Q: What does r2SCAN meta-GGA give for MoPt5 (space group Cmmm)?
A: The ⟨ε2^inter⟩ (800–2500 nm) is 68.

Task: estimate the r2SCAN meta-GGA result for Ca2PtSn (space group P21/m).
Answer: bare Drude plasma energy 2.38 eV, smallest eigenvalue of the unscreened plasma frequency tensor 1.06 eV, lowest plasmon frequency 10.93 eV, plasmonic quality factor −ε1/ε2 at 633 nm 0.23, solar absorptivity of the opaque material 50 % and light transmittance τv of a 10 nm layer 46 %

Task: estimate the HSE06 hybrid DFT result for Pt5V (space group P4/mmm).
Answer: V/N 14.7 A^3/atom

Q: What does r2SCAN with spin–orbit coupling give for n-type carriers in barium hexafluoroantimonate (BaSb2F12) (space group P-1)?
A: The Seebeck coefficient S at T = 900 K and doping concentration 1e+18 cm⁻³ is -608 uV/K, the Seebeck coefficient S at T = 900 K and doping concentration 1e+19 cm⁻³ is -410 uV/K, the Seebeck coefficient S at T = 900 K and doping concentration 1e+20 cm⁻³ is -219 uV/K and the Seebeck coefficient S at T = 900 K and doping concentration 1e+21 cm⁻³ is -62 uV/K.

Q: What does HSE06 hybrid DFT give for Au2Ga2MgSr (space group P-3m1)?
A: The lowest zone-centre optic mode frequency (negative when imaginary) is 50.86 cm-1.

Task: estimate the r2SCAN meta-GGA result for Sc2ZnP (space group Amm2).
Answer: DOS at EF 0.59 per eV per atom

Task: estimate the BLYP result for GeMo (space group Pnma).
Answer: mean density of states in a window of roughly ±0.2 eV centred on EF 0.348 states/eV per atom

Task: estimate the r2SCAN+U+rVV10 result for CoF6Hf (space group C2/m).
Answer: effective mass of electrons in the layer plane 16 m₀, electron effective mass for density of states calculations 23 m₀, electron effective density of states (Nc) at room temperature 2.8e+21 cm⁻³, separation between the lowest conduction band and the next one of the same spin 0.87 eV, effective mass (holes) 37 m₀ and intralayer hole effective mass 25 m₀

Task: estimate the r2SCAN+rVV10 result for Br4Cl2Cu2Tl3 (space group I4/mmm).
Answer: Cu local moment 0.09 μ_B

Q: What does r2SCAN+rVV10 give for Ba2CaS6Sr3 (space group C2/m)?
A: The dNN(Ca–S) is 2.95 Å, the dNN(Sr–S) is 2.98 Å and the dNN(Ba–S) is 3.11 Å.

Task: estimate the r2SCAN meta-GGA result for GeN2SiTi4 (space group P-6m2).
Answer: mean Bader effective charge QB of Ti 1.49 e, mean Bader effective charge QB of Ge -1.07 e, mean Bader effective charge QB of Si -1.13 e and mean Bader effective charge QB of N -1.87 e

Q: What does r2SCAN meta-GGA give for AlPt2Si (space group P4mm)?
A: The product of resistivity and electron mean free path along the least favourable axis is 15.4 ×10⁻¹⁶ Ω m².

Task: estimate the r2SCAN+rVV10 result for I4/mmm SnF4(001) on F-43m InP(110), fit 2.
Answer: work of separation 0.408 J/m^2, smallest cross-interface atomic separation 2.33 Å and interface dipole (ID) 1.59 eV

Q: What does HSE06 with spin–orbit coupling give for the In0.125Al0.4375Ga0.4375P0.875Sb0.125/MgS0.875Te0.125 heterojunction, pseudomorphic on Ge(110) (remark: this method failed a lab check: barrier for electrons)?
A: The conduction band offset ΔEc (positive if lower in In0.125Al0.4375Ga0.4375P0.875Sb0.125) is 0.215 eV.

Task: estimate the r2SCAN meta-GGA result for HfNb2CN2 (space group I4mm).
Answer: mean density of states in a window of roughly ±0.2 eV centred on EF 0.284 states/eV per atom, unscreened plasma energy averaged over polarisation directions 7.256 eV, Drude ħω_p (ab-plane component) 8.818 eV, Drude plasma energy ħω_p along the c axis 1.561 eV, ρ0λ averaged over transport directions 8.416 10⁻¹⁶ Ω m² and bulk resistivity × MFP, basal plane 5.719 10⁻¹⁶ Ω m²

Q: What does r2SCAN meta-GGA give for BaF3 (space group Pmmn)?
A: The EFG Vzz (Ba) is 3.39 ×10²¹ V/m², the η of the EFG at Ba is 0.12, the Ba quadrupolar coupling constant CQ (absolute value) is 19.3 MHz and the highest NQR transition frequency for Ba is 9.69 MHz.

Q: What does r2SCAN meta-GGA give for Au8MgPt2 (space group C2/m)?
A: The absorption cross section per unit volume of a small sphere in water from 400 to 700 nm is 22 μm²/μm³ and the absorption cross section per unit volume of a small sphere in water from 700 to 1350 nm is 4.8 μm²/μm³.

Task: estimate the HSE06 hybrid DFT result for C8H18Cl2Cu2S2 (space group P21/c).
Answer: calculated direct gap Eg^dir 4.77 eV and calculated band gap including spin-orbit coupling 4.72 eV

Task: estimate the PBEsol on HSE06 bands with spin–orbit coupling result for BaIn2P2 (space group R-3m).
Answer: electron mobility averaged over all directions at room temperature 1807 cm2/V·s, ab-plane electron mobility μe at room temperature 1678 cm2/V·s, c-axis component of the electron mobility tensor at room temperature 2067 cm2/V·s, 300 K hole mobility μp, avg. over crystal directions 641.5 cm2/V·s, basal-plane μp at room temperature 347.7 cm2/V·s and c-axis μp at room temperature 1229 cm2/V·s

Task: estimate the r2SCAN with spin–orbit coupling result for holes in the valence band of F5H4K (space group I41/a) (remark: The holes are so heavy that they may hop rather than move in bands, which the calculation assumes).
Answer: Seebeck coefficient S at T = 600 K and doping concentration 1e+18 cm⁻³ 935 uV/K, Seebeck coefficient S at T = 600 K and doping concentration 1e+19 cm⁻³ 737 uV/K, Seebeck coefficient S at T = 600 K and doping concentration 1e+20 cm⁻³ 538 uV/K and Seebeck coefficient S at T = 600 K and doping concentration 1e+21 cm⁻³ 340 uV/K

Task: estimate the r2SCAN+U shifted to the HSE06 gap result for O8P2TlW (space group P-1).
Answer: calculated absorption threshold measured from the band-gap energy 0.25 eV, direct absorption edge (α = 10 μm⁻¹) 3.61 eV, α at 589 nm (direct transitions only) 3.1 per μm and ideal solar cell efficiency for a 0.5 μm thick absorber with direct absorption only 16.1 %

Task: estimate the r2SCANh result for CdCu4Pd15 (space group P4/mmm).
Answer: density 11.26 g/cm^3 and formation energy with respect to competing phases 12 meV atom⁻¹

Q: What does r2SCAN meta-GGA give for silver chromium diselenide (AgCrSe2) (space group R-3m)?
A: The EFG Vzz (Se) is 8.80 ×10²¹ V/m² and the η of the EFG at Se is 0.00.

Task: estimate the r2SCAN meta-GGA result for AsS2Zr6 (space group Pnnm).
Answer: 4d-projected electron count per Zr site in the occupied bands 3.2, barycentre of the filled part of the Zr 4d band referenced to the Fermi energy -1.96 eV, 4s-projected electron count per As site in the occupied bands 1.5, barycentre of the filled part of the As 4s band referenced to the Fermi energy -11.97 eV, 4p-projected electron count per As site in the occupied bands 3.7 and barycentre of the filled part of the As 4p band referenced to the Fermi energy -4.10 eV